Within SCAN, A15 vanadium-gallium (remark: in its own antiferromagnetic order) is found to have a magnetic moment of 0.00 μB/formula unit.
Within r2SCAN, ceria (CeO2) (Fm-3m) is found to have a magnetic moment of 0.00 μB/formula unit.
TiRu2IrO8 (Pmmm) was studied in SCAN (remark: doubtful; another spin order may be lower), where its magnetic moment equals 1.07 μB/formula unit.
Within r2SCAN, Y2AuN (Cmcm) is found to have a magnetic moment of 0.47 μB/formula unit.
Within r2SCAN+SOC, MgMnP (P4/nmm, #129) (remark: other calculations of this phase find no net moment) is found to have a magnetic moment of 2.45 μB/formula unit.
Co$_{3}$FePt$_{3}$ (Cm, #8) was studied in PBEsol (remark: another spin order may be lower), where its magnetic moment equals 8.97 μB/formula unit.
Within r2SCAN, CsAsF6 (R-3m) is found to have a magnetic moment of 0.00 μB/formula unit.
MgO$_{4}$Sc$_{2}$ (Fd$\bar{3}$m, #227) was studied in r2SCAN0, where its magnetic moment equals 0.00 μB/formula unit.
Within optB86b-vdW, TbThC (R3m) (remark: 4f moments left out; the magnetic order is undecided) is found to have a magnetic moment of 0.44 μB/formula unit.
Within r2SCAN+rVV10, NiTiTe2 (Pmna) is found to have a magnetic moment of 0.00 μB/formula unit.
C15 ZrMn2 (Fd-3m) was studied in PBEsol+SOC (remark: doubtful), where its magnetic moment equals 1.38 μB/formula unit.
Within r2SCAN, Fe$_{3}$Ni (P4/mmm, #123) is found to have a magnetic moment of 9.27 μB/formula unit.
Within HSEsol, Ag$_{8}$Al$_{7}$InMg$_{16}$Te$_{32}$ (I$\bar{4}$2m, #121) is found to have a magnetic moment of 0.00 μB/formula unit.
ScZrAl2 (R3m) was studied in r2SCAN, where its magnetic moment equals 0.22 μB/formula unit.
Within r2SCAN, CrAgGe2 (P4/mmm) (remark: the magnetic order is undecided) is found to have a magnetic moment of 0.54 μB/formula unit.
aluminum phosphate (P$\bar{1}$, #2) was studied in r2SCAN+rVV10, where its magnetic moment equals 0.00 μB/formula unit.